Task: estimate the r2SCAN+rVV10 with HSE06 band edges result for K on Ba's site in Ba4In2Te2Se5 (P4/mbm) (site 4e at 0 0 0.29, in the growth that favours it most) (remark: further charges may be stable).
Answer: formation energy with Fermi level at valence band top (charge 0) 0.78 eV and formation energy with Fermi level at valence band top (charge -1) 1.27 eV

Q: What does r2SCAN with HSE06 band edges give for As on S's site in AgPS (Pnma) (in the growth that favours it most)?
A: The formation energy with Fermi level at valence band top (charge +1) is 0.69 eV, the formation energy with Fermi level at valence band top (charge 0) is 0.80 eV and the formation energy with Fermi level at valence band top (charge -1) is 1.54 eV.

Task: estimate the r2SCAN+rVV10 with HSE06 band edges result for Cr on the Li site in LiCaYBr<sub>6</sub> (P-31c) (in the growth that favours it most).
Answer: formation energy with Fermi level at valence band top (charge +2) -3.64 eV, formation energy with Fermi level at valence band top (charge +1) -2.19 eV, formation energy with Fermi level at valence band top (charge 0) 0.97 eV and formation energy with Fermi level at valence band top (charge -1) 6.42 eV

Q: What does r2SCAN with HSE06 band edges give for an As-site vacancy in BeSiAsP (Cc) (in the growth that favours it most)?
A: The formation energy with Fermi level at valence band top (charge +1) is 1.93 eV, the formation energy with Fermi level at valence band top (charge 0) is 2.75 eV and the formation energy with Fermi level at valence band top (charge -1) is 4.26 eV.

Task: estimate the r2SCAN+rVV10 with HSE06 band edges result for interstitial Te in Ba5SnTe6 (C2/m) (in the growth that favours it most) (remark: further charges may be stable).
Answer: formation energy with Fermi level at valence band top (charge +4) -0.45 eV, formation energy with Fermi level at valence band top (charge +3) -0.11 eV, formation energy with Fermi level at valence band top (charge +2) 0.16 eV, formation energy with Fermi level at valence band top (charge +1) 0.76 eV, formation energy with Fermi level at valence band top (charge 0) 1.39 eV and formation energy with Fermi level at valence band top (charge -2) 5.08 eV

Q: What does r2SCAN+rVV10 with HSE06 band edges give for Cl on the S site in AsSF (P2<sub>1</sub>/m) (in the growth that favours it most)?
A: The formation energy with Fermi level at valence band top (charge +1) is -0.02 eV, the formation energy with Fermi level at valence band top (charge 0) is 1.24 eV and the formation energy with Fermi level at valence band top (charge -1) is 3.39 eV.

Q: What does r2SCAN with HSE06 band edges give for Zr on the Sn site in cassiterite (tin dioxide) (in the growth that favours it most)?
A: The formation energy with Fermi level at valence band top (charge 0) is 0.36 eV.

Q: What does r2SCAN with HSE06 band edges give for Ca on the Na site in Na<sub>2</sub>PtSe<sub>2</sub> (Cmc2<sub>1</sub>) (site 4a at 0 0.06 0, in the growth that favours it most)?
A: The formation energy with Fermi level at valence band top (charge +1) is -0.12 eV and the formation energy with Fermi level at valence band top (charge -1) is 3.05 eV.

Task: estimate the r2SCAN with HSE06 band edges result for a Bi-site vacancy in Sr<sub>4</sub>Bi<sub>2</sub>O<sub>9</sub> (P2<sub>1</sub>/c) (site 2b at 0.5 0 0, in equilibrium with the phases into which the crystal would decompose) (remark: further charges may be stable).
Answer: formation energy with Fermi level at valence band top (charge -3) 10.25 eV and formation energy with Fermi level at valence band top (charge -5) 14.47 eV

Task: estimate the r2SCAN+rVV10 with HSE06 band edges result for a Mg-site vacancy in MgPSeS<sub>2</sub> (C2/m) (in the growth that favours it most) (remark: further charges may be stable).
Answer: formation energy with Fermi level at valence band top (charge +2) 1.25 eV, formation energy with Fermi level at valence band top (charge +1) 1.34 eV, formation energy with Fermi level at valence band top (charge 0) 1.91 eV, formation energy with Fermi level at valence band top (charge -1) 2.75 eV and formation energy with Fermi level at valence band top (charge -2) 3.97 eV

Task: estimate the r2SCAN with HSE06 band edges result for interstitial H in AgNiSbS<sub>3</sub> (P2<sub>1</sub>2<sub>1</sub>2<sub>1</sub>) (in the growth that favours it most) (remark: further charges may be stable).
Answer: formation energy with Fermi level at valence band top (charge +1) 0.34 eV, formation energy with Fermi level at valence band top (charge 0) 1.48 eV and formation energy with Fermi level at valence band top (charge -1) 2.59 eV

Q: What does r2SCAN+rVV10 with HSE06 band edges give for a S-on-In antisite in InAsS<sub>3</sub> (Cmc2<sub>1</sub>) (in the growth that favours it most) (remark: further charges may be stable)?
A: The formation energy with Fermi level at valence band top (charge +1) is 0.34 eV and the formation energy with Fermi level at valence band top (charge 0) is 1.83 eV.

Q: What does r2SCAN with HSE06 band edges give for Al on the Mg site in Cu<sub>2</sub>MgSiSe<sub>3</sub>S (Cm) (in the growth that favours it most)?
A: The formation energy with Fermi level at valence band top (charge +1) is -0.12 eV, the formation energy with Fermi level at valence band top (charge -1) is 4.00 eV, the formation energy with Fermi level at valence band top (charge -2) is 6.70 eV and the formation energy with Fermi level at valence band top (charge -3) is 9.41 eV.

Q: What does r2SCAN with HSE06 band edges give for a Sn-on-Ge antisite in Sn<sub>7</sub>GeO<sub>16</sub> (Immm) (in the growth that favours it most) (remark: Its formation energy is below zero at every Fermi level, so either the crystal takes up this defect in bulk, or a competing phase that would limit it isn't listed)?
A: The formation energy with Fermi level at valence band top (charge 0) is -0.34 eV.

Q: What does r2SCAN with HSE06 band edges give for N on the O site in Zn<sub>3</sub>Mo<sub>2</sub>O<sub>9</sub> (P2<sub>1</sub>/m) (site 2e at 0.34 0.25 0.74, in the growth that favours it most)?
A: The formation energy with Fermi level at valence band top (charge +2) is 1.32 eV, the formation energy with Fermi level at valence band top (charge 0) is 3.51 eV and the formation energy with Fermi level at valence band top (charge -1) is 5.14 eV.

Q: What does r2SCAN+rVV10 with HSE06 band edges give for Pb on the Tl site in Rb<sub>3</sub>Tl<sub>2</sub>I<sub>5</sub> (C2/m) (in the growth that favours it most)?
A: The formation energy with Fermi level at valence band top (charge +1) is -1.59 eV, the formation energy with Fermi level at valence band top (charge 0) is 1.29 eV, the formation energy with Fermi level at valence band top (charge -1) is 4.23 eV, the formation energy with Fermi level at valence band top (charge -2) is 7.87 eV and the formation energy with Fermi level at valence band top (charge -3) is 11.95 eV.